First-principles data

compound & space group & case & functional & remark & result \\
\hline
Ti2CoGe2 & C2/m & - & r²SCAN & - & absorption cross section per unit volume of a small sphere in water from 400 to 700 nm 14 μm²/μm³; absorption cross section per unit volume of a small sphere in water from 700 to 1350 nm 4.7 μm²/μm³ \\
La4Al2O9 & P21/c & antisite La on the Al sublattice, site 4e at 0.15 0.19 0.62 & HSE & - & (2-/3-) defect level above the top of the valence band 5.55 eV; (2-/3-) defect level below the bottom of the conduction band 0.16 eV \\
Co3Pd2 & R-3m & spins alternating (11-20) planes & r²SCAN & - & average volume per atom 13.1 Å³/atom \\
AgAu2Zn6 & C2/m & - & r²SCAN & - & Drude plasma energy ħΩ_p 8.23 eV; RMS Fermi velocity 13.3 ×10⁵ m/s; λ × ρ0 10.0 ×10⁻¹⁶ Ω m²; lowest plasma frequency ωp 7.74 eV; maximum plasma energy ħω_p 8.51 eV; ρλ along the most favorable axis 9.23 ×10⁻¹⁶ Ω m² \\
Ag3SiF7 & Cm & - & r²SCAN & - & strongest infrared line wavenumber 726 cm-1; infrared intensity IIR of the strongest IR-active phonon 645 km/mol; infrared intensity sum 3026 km/mol; max. polar LO freq. 787 cm-1 \\
ordered MoS1.4Se0.2Te0.4 & - & I on the Te site (site 2 of 2) in a sheet, 25% I & r²SCAN+rVV10 & - & total spin moment ms of the cell 1 μB; max. atomic spin moment ms 0.578 μB \\
LaMnAlGe2 & I-4m2 & - & r²SCAN & - & Drude plasma energy ħΩ_p 1.30 eV; RMS Fermi velocity 2.84 ×10⁵ m/s; λ × ρ0 91.2 ×10⁻¹⁶ Ω m²; lowest plasma frequency ωp 1.06 eV; maximum plasma energy ħω_p 1.41 eV; ρλ along the most favorable axis 73.2 ×10⁻¹⁶ Ω m² \\
KNaSr2Cl6 & R3 & +2.25% uniaxial strain along [11-20] & HSE & - & calculated minimum direct band gap 6.602 eV; E(ε) − E(0) 0.933 meV atom⁻¹; uniaxial stress σ (positive in tension) 0.480 GPa \\
ordered TaHfGe0.5Si0.5 & P4mm & - & HSE & - & calculated electronic band gap 0.00 eV \\
NaLuO2 & P63/mmc & - & r²SCAN & - & ΔHf -3.08 eV per atom \\
Hf7ZrO16 & P-1 & electrons & HSE & - & Seebeck coefficient at 300 K and a carrier concentration of 1e+18 cm⁻³ -573 μV/K; Seebeck coefficient at 300 K and a carrier concentration of 1e+19 cm⁻³ -376 μV/K; Seebeck coefficient at 300 K and a carrier concentration of 1e+20 cm⁻³ -190 μV/K; Seebeck coefficient at 300 K and a carrier concentration of 1e+21 cm⁻³ -50 μV/K \\
Y2MgMnO6 & P21/c & at 300 K & r²SCAN+U & - & κL along a in a single 100 nm grain 4.5 W/m-K; lattice contribution to the thermal conductivity along b within one grain of size 100 nm 4.3 W/m-K; phonon thermal conductivity in the c direction inside one 100 nm grain 4.5 W/m-K \\
Zn6HfO8 & Fm-3m & - & r²SCAN & - & mass density 7.239 g/cc; mean NN distance 2.114 Å; a 8.623 Å; ⟨d⟩ from the Hf site to its 6 NNs 2.067 Å \\
Cu6Zn5Ge & P2/m & neutral interstitial N, 24-atom cell & OFR2 & - & average DOS within approximately ±0.4 eV of the Fermi level 0.252 states/eV per atom \\
Sc2SiSe & Cmcm & - & GGA-PBEsol & - & average DOS within approximately ±0.4 eV of the Fermi level 0.491 states/eV per atom \\
amorphous AlGaO3/GaN interface & - & - & r²SCAN with hybrid band edges & a learned potential made the glass & hole tunneling barrier 1.45 eV \\